compound  space group  method  result
rock-salt BaO  Fm-3m  rigid-ion Morse (force field)  unit cell volume (8 atoms) 166.5 Å³
triclinic BaGa₂SnTe₆ (barium gallium tin telluride)  P1, triclinic  r2SCAN+rVV10  unit cell volume 349.2 Å³; number of formula units Z 1
rhombohedral PbSb₂S₂Te₂  R3m, rhombohedral  rev-vdW-DF2  unit cell volume (hexagonal axes, 21 atoms) 588.8 Å³; volume per atom 28.04 Å³
Ni2P2O7  Cc  r2SCAN+U  unit cell volume (Z = 4) 469.9 Å³; volume per atom 10.68 Å³
SiGe  I-4m2  PW91  unit cell volume 265.5 Å³; number of atoms in the cell 12
ReAl12  Im-3  r2SCAN  unit cell volume 418.6 Å³; number of formula units Z 2
monoclinic Sr₇PbW₁₆O₄₈ (strontium lead tungsten oxide)  C2/m, monoclinic  r2SCAN+U  unit cell volume 2075 Å³; number of atoms in the cell 144; volume per atom 14.41 Å³
tetragonal lithium hexafluoroplatinate(IV)  P4₂/mnm, tetragonal  PBEsol  unit cell volume 198.1 Å³; number of formula units Z 2
tetragonal TaRh₅Ga₄ intermetallic  P4/mmm, tetragonal  r2SCAN  unit cell volume 139.1 Å³; number of atoms in the cell 10
Ta2Mo3CN4  P3m1  PET-OMat-S (machine-learned potential)  unit cell volume (10 atoms) 105.6 Å³
WAlF6  Fm-3m  r2SCAN  unit cell volume 455.9 Å³; number of atoms in the cell 32
rhombohedral HgZn₄S₄Se  R3m, rhombohedral  PET-OMAD-S (machine-learned potential)  unit cell volume (hexagonal axes) 626.6 Å³; number of formula units Z 3; volume per atom 20.89 Å³
trigonal NiAs₂O₆  P3̄1m, trigonal  PBEsol  unit cell volume 87.58 Å³; number of atoms in the cell 9
Zn4TeSe2S  P-42m  PW91  unit cell volume 197.5 Å³; number of atoms in the cell 8; volume per atom 24.69 Å³
pyrite-type plumbic oxide  -  HISS+SOC  unit cell volume 145.9 Å³; number of formula units Z 4
tetragonal Ta₄W₅ intermetallic  I4/mmm, tetragonal  r2SCAN  unit cell volume 300.4 Å³; number of formula units Z 2